Formula; Method; Remark; Result
hexagonal Ru(10-11)/orthorhombic InGaN2(010) [wurtzite (10-10)] interface; r²SCAN+rVV10; this method failed a lab check: work of separation; interface separation energy 2.90 J m⁻²
cubic Mo3Si(111)/trigonal SrZn2P2(0001) interface; r²SCAN+rVV10; this method failed a lab check: work of separation; interface separation energy 3.12 J m⁻²
cubic LuMg(110)/orthorhombic MoO3(100) interface; r²SCAN+rVV10; this method failed a lab check: work of separation; interface separation energy 4.74 J m⁻²
tetragonal Cu2S(102)/rhombohedral YOF(0001) interface; r²SCAN+rVV10; -; "interface separation energy 0.389 J m⁻²; smallest cross-interface atomic separation 2.25 Å; interfacial dipole shift 0.785 eV"